{"formula": "InSeI", "sg": "C2/m", "xc": "r2SCAN+D3(BJ)", "calculated band gap [eV]": 1.58}
{"formula": "La2CoInGa", "sg": "P4/mmm, #123", "xc": "r²SCAN", "states at the Fermi level per eV per atom of its element (La 5d)": 0.50, "states at the Fermi level per eV per atom of its element (La 4f)": 0.066, "states at the Fermi level per eV per atom of its element (Co 3d)": 0.31, "states at the Fermi level per eV per atom of its element (In 5s)": 0.034, "states at the Fermi level per eV per atom of its element (In 5p)": 0.72, "states at the Fermi level per eV per atom of its element (Ga 4s)": 0.037}
{"formula": "Ca3SbP", "sg": "Cmcm, #63", "xc": "r2SCAN+rVV10", "nearest neighbours (Ca–P) [Å]": 2.78, "nearest neighbours (Ca–Sb) [Å]": 3.10}
{"formula": "W2MoGeC4", "sg": "P3m1, #156", "case": "under biaxial strain of -1% in the (11-20) plane", "xc": "HSE03", "calculated band gap [eV]": 0.00}